First-principles data

lanthanum bismuth antimonide (La₄BiSb) (space group Cmmm, no. 65) by SevenNet-l3i5 (machine-learned potential) -> volume of the conventional unit cell 810.5 Å³, number of atoms in the cell 24, volume per atom 33.77 Å³
intermetallic TiTaNbAl₉ (space group Fmm2, no. 42) by DFT-PBE -> volume of the conventional unit cell (Z = 4) 766.0 Å³
chalcopyrite CuInS₂ by CHGNet 0.3.0 (machine-learned potential) -> volume of the conventional unit cell (16 atoms) 347.3 Å³
sodium rhenium germanide (NaReGe₄) (space group I4/mcm, no. 140) by DFT (r2SCAN) -> volume of the conventional unit cell (Z = 4) 496.8 Å³
intermetallic BaThBi₂ (space group Fm3̄m, no. 225) by r2SCAN+rVV10 -> volume of the conventional unit cell (Z = 4) 543.0 Å³, volume per atom 33.94 Å³
intermetallic La₃Ir₃Ga₂ (space group Cmcm, no. 63) by DFT-PBEsol -> volume of the conventional unit cell 688.8 Å³, number of formula units Z 4
BSCl (space group P6₃mc, no. 186) by HSE06+D3 -> volume of the conventional unit cell 98.04 Å³, number of formula units Z 2
La-123 (Ba₂LaCu₃O₇) by DFT-PBEsol -> volume of the conventional unit cell 175.2 Å³, number of formula units Z 1, volume per atom 13.48 Å³